Formula, Symmetry, Theory, ΔE_RPA relative to the competing phase mixture [meV atom⁻¹]
antiperovskite Li3OBr, "Pm-3m, #221", the RPA on the rivals' mixture (on r2SCAN's orbitals), 34